Formula; Space group; Functional; Result
Sn2Sb2Te5; P-3m1; rev-vdW-DF2; volume of the unit cell (Z = 1) 292.9 Å³
Rb3MnF6; I4/mmm; PBE+U; "volume of the unit cell (20 atoms) 385.2 Å³; volume per atom 19.26 Å³"